Simulation summary

Q: What does HSE06 hybrid DFT give for the (0 1 0) facet of double perovskite Ca2ScSbO6 (outermost layer 2 O, subsurface Ca, from the bulk band edges)?
A: The surface electron affinity is 2.1 eV.

Q: What does HSE06 hybrid DFT give for the (0 1 0) facet of Sb2Se3 [#14] (outermost layer Se, subsurface Se and 2 Sb, from the bulk band edges)?
A: The surface electron affinity is 4.1 eV.
In the lab, Sb2Se3 (Pnma) shows a surface electron affinity of 4.15 eV.

Q: What does HSE06 hybrid DFT give for the (0001) facet of corundum-type Mg4Nb2O9 (outermost layer Mg, subsurface 3 O, from the bulk band edges)?
A: The surface electron affinity is 1.3 eV.

Q: What does HSE06 hybrid DFT give for the (1 0 0) facet of CaYCuTe3 [#11] (outermost layer CuTe, subsurface Ca, from the bulk band edges)?
A: The surface electron affinity is 5.2 eV.

Q: What does r2SCAN+rVV10 give for the (11-20) facet of AgCSO3F3 [#148] (outermost layer half a plane of Ag2C2S2, subsurface F, from the bulk band edges)?
A: The surface electron affinity is 3.4 eV.

Task: estimate the r2SCAN+rVV10 result for the (2 0 -1) facet of Zr2TiSe6 [#12] (outermost layer 3 Se, subsurface Zr2Ti, from the bulk band edges).
Answer: surface electron affinity 5.5 eV

Task: estimate the HSE06 hybrid DFT result for the (1 1 0) facet of rock-salt CsH [#225] (outermost layer half a plane of CsH, subsurface CsH, from the bulk band edges).
Answer: surface electron affinity 0.6 eV

Task: estimate the HSE06 hybrid DFT result for the (1 0 0) facet of ordered InAs0.75P0.25 [#215] (outermost layer half a plane of As, subsurface 2 In, from the bulk band edges).
Answer: surface electron affinity 4.7 eV

Q: What does HSE06 hybrid DFT give for the (100) surface of Cu3PSe2S2 [Pmn21] (ending in half a plane of Cu over S, from the bulk band edges)?
A: The surface electron affinity is 4.6 eV.

Task: estimate the r2SCAN+D3(BJ) result for the (0 1 0) facet of LaAuS2 [#12] (11.5 Å thick film).
Answer: surface electron affinity 3.5 eV

Task: estimate the HSE06 hybrid DFT result for the (0 1 1) facet of tialite (Al2TiO5) (outermost layer O, subsurface TiO, from the bulk band edges).
Answer: surface electron affinity 3.1 eV

Q: What does r2SCAN+U give for the (1 0 -1) facet of Ca2CrNbO6 [#14] (outermost layer 2 O, subsurface O, from the bulk band edges)?
A: The surface electron affinity is 3.0 eV.

Task: estimate the r2SCAN meta-GGA result for the (0 1 0) facet of columbite MgNb2O6 (outermost layer 6 O, subsurface Mg, from the bulk band edges).
Answer: surface electron affinity 3.7 eV

Q: What does r2SCAN meta-GGA give for the (100) surface of ZrP2S6 [P42/m] (ending in P over 2 S, from the bulk band edges)?
A: The surface electron affinity is 4.4 eV.

Q: What does r2SCAN+U give for the (2 1 0) facet of MnSb2O4 [#135] (outermost layer half a plane of Mn, subsurface SbO2, from the bulk band edges)?
A: The surface electron affinity is 2.8 eV.

Q: What does r2SCAN meta-GGA give for the (10-10) surface of Na3As [P63/mmc] (ending in half a plane of Na over Na2As, from the bulk band edges)?
A: The surface electron affinity is 2.1 eV.

Q: What does HSE06 hybrid DFT give for the (1 1 1) facet of ordered SrSn0.5Ge0.5Te2 [#10] (outermost layer Sr2SnGeTe4, subsurface Sr2SnGeTe4, from the bulk band edges)?
A: The surface electron affinity is 2.7 eV.

Task: estimate the HSE06 hybrid DFT result for the (001) surface of Ba2HfO4 [I4/mmm] (ending in O over Ba, from the bulk band edges).
Answer: surface electron affinity -0.3 eV

Task: estimate the DFT (PBEsol) result for the (110) surface of CsClF [I4/mmm] (12.0 Å film).
Answer: surface electron affinity 2.9 eV

Task: estimate the r2SCAN meta-GGA result for the (0 0 1) facet of ordered CdGe0.5Si0.5P2 [#82] (outermost layer half a plane of CdGe, subsurface 2 P, from the bulk band edges).
Answer: surface electron affinity 3.2 eV

Task: estimate the HSE06 hybrid DFT result for the (0 1 0) facet of ordered GeTe0.75Se0.25 [#13] (outermost layer Te, subsurface Se, from the bulk band edges).
Answer: surface electron affinity 4.0 eV

Task: estimate the HSE06 hybrid DFT result for the (1 0 0) facet of Cs2IrCl4Br2 [#139] (7.4 Å thick film) (remark: doubtful: the cells may be in different spin or electronic states, so their differences needn't come from the stated change).
Answer: surface electron affinity 5.7 eV

Q: What does DFT (PBEsol) give for the (0 1 0) facet of ordered Ga0.2Al0.8P0.4Sb0.6 [#8] (6.2 Å thick film)?
A: The surface electron affinity is 5.1 eV.

Task: estimate the HSE06 hybrid DFT result for the (210) surface of BaSi2O5 [Pnma] (ending in half a plane of O over O and Ba, from the bulk band edges).
Answer: surface electron affinity 1.5 eV

Task: estimate the r2SCAN+D3(BJ) result for a freestanding sheet of H4Al2Si2O9 [#1] (2 layers thick) (remark: doubtful).
Answer: surface electron affinity 6.1 eV

Task: estimate the r2SCAN meta-GGA result for the (1 1 2) facet of Zr2Ni2InSb [#122] (outermost layer InSb, subsurface 2 Ni, from the bulk band edges).
Answer: surface electron affinity 4.2 eV

Q: What does r2SCAN+D3(BJ) give for a freestanding sheet of GeSbTe [#52] (1 monolayer)?
A: The surface electron affinity is 3.7 eV.

Task: estimate the HSE06 hybrid DFT result for the (11-20) facet of CsNiBr3 [#194] (outermost layer half a plane of CsNiBr, subsurface Br, from the bulk band edges).
Answer: surface electron affinity 2.6 eV

Task: estimate the r2SCAN meta-GGA result for the (1 0 1) facet of LiBeP [#129] (outermost layer Li, subsurface Be, from the bulk band edges).
Answer: surface electron affinity 2.0 eV

Task: estimate the HSE06 hybrid DFT result for the (0001) facet of Li2B10H10 [#181] (outermost layer 2 H, subsurface Li, from the bulk band edges).
Answer: surface electron affinity 1.4 eV

Q: What does r2SCAN meta-GGA give for the (0001) facet of ZnRhF6 [#148] (outermost layer 3 F, subsurface Rh, from the bulk band edges)?
A: The surface electron affinity is 8.8 eV.

Q: What does r2SCAN meta-GGA give for the (0001) surface of BaAl(BO3)F2 [P-62c] (ending in AlBO3 over F, from the bulk band edges)?
A: The surface electron affinity is 0.9 eV.